Calculations on beta-MgMoO4 in C2/m with vdW-DF3-opt2 yield a unit-cell volume of 648.0 Å³, a number of formula units Z of 8 and a volume per atom of 13.50 Å³. Calculations on BeZnSe2 in Cc with MACE-MPA-0 (machine-learned potential) yield a conventional cell volume (Z = 8) of 655.2 Å³. With r2SCAN meta-GGA, we obtain for TlY₃O₆ in R3̄ a cell volume V (hexagonal axes) of 900.0 Å³, a number of formula units Z of 6 and a volume per atom of 15.00 Å³. Calculations on MgHgSiS₄ in I4̄ with r2SCAN+rVV10 yield a unit-cell volume (14 atoms) of 330.8 Å³. Calculations on MnCuP in P4/nmm with r2SCAN meta-GGA yield a cell volume V (6 atoms) of 87.48 Å³. With DFT (PBE), we obtain for Ca₄Co₄Si₃ in C2/c a unit cell volume (Z = 4) of 788.5 Å³ and a volume per atom of 17.92 Å³. Calculations on La₂Rh₃Cd₄O₂ in I4/mmm with r2SCAN meta-GGA yield a cell volume V of 431.4 Å³ and a number of formula units Z of 2. Calculations on Ta₅WN₃ in Cm with r2SCAN meta-GGA yield a unit cell volume of 236.7 Å³, a number of formula units Z of 2 and a volume per atom of 13.15 Å³. With DFT (PBE), we obtain for Mo₃Al₅ in P4/mmm a unit cell volume (Z = 1) of 122.8 Å³. With r2SCAN meta-GGA, we obtain for Tl2SrF8 in C2/m a unit cell volume of 286.0 Å³ and a number of atoms in the cell of 22. Calculations on TaRhNi₂ in I4/mmm with HSE06 hybrid DFT yield a volume of the conventional unit cell of 102.3 Å³ and a number of formula units Z of 2. With MACE-MPA-0 (machine-learned potential), we obtain for ZnLaYAl in F4̄3m a cell volume V of 403.8 Å³ and a number of atoms in the cell of 16. With r2SCAN meta-GGA, we obtain for Ti₆C₃O₂ in C2/m a unit cell volume of 238.1 Å³ and a number of formula units Z of 2. With DFT (PBEsol), we obtain for MgNi₂Si in P6₃/mmc a cell volume of 104.6 Å³ and a number of formula units Z of 2. Calculations on HfVRe in Imma with PET-MAD-S 1.6 (machine-learned potential) yield a volume of the conventional unit cell of 198.3 Å³ and a number of formula units Z of 4. With MACE-MPA-0 (machine-learned potential), we obtain for MnS₂ in Pa3̄ a unit cell volume of 164.2 Å³ and a number of formula units Z of 4.